DFT results

LaLuCu2O2Te2 in P4mm, lattice parameters set to LaLuCu2O2Se2 values
functional: PBEsol
lowest ω_opt(Γ) (< 0 if imaginary): 61.45 cm-1

V2Pt2Se5Te3 in P3m1
functional: r²SCAN+rVV10
lowest ω_opt(Γ) (< 0 if imaginary): -64.12 cm-1

Ta3MoC4 in Pmmm
functional: PET-MAD-S 1.6 (machine-learned potential)
lowest ω_opt(Γ) (< 0 if imaginary): -128.6 cm-1

Cs2La2SSe3 in P3m1
functional: PET-MAD-S 1.6 (machine-learned potential)
lowest ω_opt(Γ) (< 0 if imaginary): 32.43 cm-1

Cu2CrS4 in P-42m, ε_biax = -2% in the (001) plane
functional: LDA
lowest ω_opt(Γ) (< 0 if imaginary): 94.35 cm-1

WRu2Ir in P4/mmm
functional: BEEF-vdW
lowest ω_opt(Γ) (< 0 if imaginary): 89.96 cm-1

Mg2Nb2Ti in I4/mmm, lattice parameters set to Mg2Hf2Ti values
functional: MACE-MPA-0 (machine-learned potential)
lowest ω_opt(Γ) (< 0 if imaginary): 76.71 cm-1

D022 VNi3 in I4/mmm, ε_[001] = +0.8%, uniaxial
functional: MEAM (force field)
lowest ω_opt(Γ) (< 0 if imaginary): 104.9 cm-1

caesium niobate in P4mm
functional: r²SCAN
lowest ω_opt(Γ) (< 0 if imaginary): 91.49 cm-1
average lattice thermal conductivity at 300 K: 3.818 W/mK
κ_L perpendicular to c at 300 K: 4.844 W/mK
lattice thermal conductivity in the c direction at 300 K: 1.765 W/mK
orientation-averaged phonon thermal conductivity at 300 K for isotopically pure material: 3.822 W/mK

Na2FeC5N6H4O3 in Pnnm, -3% biaxial strain in (001), no Poisson relaxation
functional: PBEsol
lowest ω_opt(Γ) (< 0 if imaginary): -41.60 cm-1
direction-averaged optical dielectric constant: 2.655
zero-frequency electronic refractive index (directional average): 1.629
measured: unstrained Na2FeC5N6H4O3 (orthorhombic, Pnnm): refractive index = 1.605 (at 589 nm, greatest principal value)

Na3AuTe2 in R-3c
functional: WC
lowest ω_opt(Γ) (< 0 if imaginary): 41.36 cm-1

FeCoSi2 in P4/mmm
functional: PBEsol
lowest ω_opt(Γ) (< 0 if imaginary): 180.1 cm-1

rock-salt zirconium mononitride, ε_biax = -2.4% in the (111) plane
functional: MACE-MPA-0 (machine-learned potential)
lowest ω_opt(Γ) (< 0 if imaginary): 430.1 cm-1

ScPOTeSe2 in P1
functional: HSE06
lowest ω_opt(Γ) (< 0 if imaginary): 58.05 cm-1

D03 Fe3Ga in Fm-3m, at 4 GPa
functional: PBEsol
lowest ω_opt(Γ) (< 0 if imaginary): 222.7 cm-1

Al4PSb3 in P-4m2
functional: r²SCAN
lowest ω_opt(Γ) (< 0 if imaginary): 63.73 cm-1
average lattice thermal conductivity at 300 K: 30.86 W/mK
κ_L perpendicular to c at 300 K: 33.96 W/mK
lattice thermal conductivity in the c direction at 300 K: 24.67 W/mK
orientation-averaged phonon thermal conductivity at 300 K for isotopically pure material: 31.62 W/mK